DFT results

compound; symmetry; theory; remark; B0 [GPa]
YNiIn5; P4/mmm; r2SCAN; -; 71
yttrium calcium oxyborate; Cm; r2SCAN; -; 109
CuLa2S4; P21/c; r2SCAN; -; 65
Ti2Mn3Co3O16; Cm; r2SCAN+U; -; 153
LiFeSi2O6; P21/c; r2SCAN+U; -; 95
AgPd3Zr6Hf2; P4/mmm; r2SCAN; -; 126
ScY2Mg3; P4/mmm; PBEsol; -; 46
thiospinel CuTi2S4; Fd-3m; r2SCAN; -; 100
In2Rh; Fm-3m; BEEF-vdW; -; 83
calcite-type GaBO3; R-3c; r2SCAN; -; 213
Ga3Au3Sr; Pmmn; r2SCAN; -; 81
MnPtCo2; Pmmm; PBEsol; not the ground state; 199
Rb2PtF5; P4/mmm; PET-MAD-S 1.6 (machine-learned potential); -; 27
tetradymite (Bi2Te2S); R-3m; r2SCAN+D4; -; 27
Fe2La2C3; C2/m; r2SCAN; -; 102
ScNi2BiO6; R3; r2SCAN+U; -; 171